PBE0@PBE run on cubic BAs (space group F-43m) finished: computed direct gap Eg,dir = 4.757 eV; vs experiment: smallest direct gap 4.12 eV (298 K, ellipsometry)
DFT (r2SCAN) run on VNiGe (space group Pnma) finished: site magnetic moment (max.) = 1.72 μ_B, saturation magnetic polarisation Js = 0.00 T, magnitude of the spin polarization at the Fermi level = 0.0 %, E(lowest non-FM order) − E(FM) = -109 meV per magnetic atom
SCAN run on BaCaTi2O6 (space group P4/mmm, no. 123) finished: computed bandgap energy = 2.16 eV
DFT-PBEsol run on LiPdCd2 (space group Fm-3m, no. 225) finished: enthalpy of formation = -0.41 eV atom⁻¹